DFT results

r²SCAN gives monoclinic KZrS2F in P21/m a K 3p PDOS per atom integrated over occupied states of 6.0, a band center ε_3p − E_VBM of occupied K states of -12.45 eV, a Zr 4d PDOS per atom integrated over occupied states of 2.3, a band center ε_4d − E_VBM of occupied Zr states of -3.10 eV, a S 3p PDOS per atom integrated over occupied states of 4.8 and a band center ε_3p − E_VBM of occupied S states of -1.60 eV.

r²SCAN predicts that rhombohedral Pd6Bi intermetallic in R-3m has a Pd 4d PDOS per atom integrated over occupied states of 9.3, a band center ε_4d − E_F of occupied Pd states of -2.46 eV, a Bi 6s PDOS per atom integrated over occupied states of 1.7, a band center ε_6s − E_F of occupied Bi states of -11.60 eV, a Bi 6p PDOS per atom integrated over occupied states of 3.0 and a band center ε_6p − E_F of occupied Bi states of -4.47 eV.